{"compound": "In5Ga3P8", "space_group": "Cm", "system": "neutral O interstitial, 32-atom cell", "method": "r2SCAN", "largest host-atom relaxation distance [angstrom]": 0.433}
{"compound": "LaPdAgSn2", "space_group": "P4/nmm", "system": "neutral hydrogen interstitial, 30-atom cell", "method": "r2SCAN", "largest host-atom relaxation distance [angstrom]": 0.188}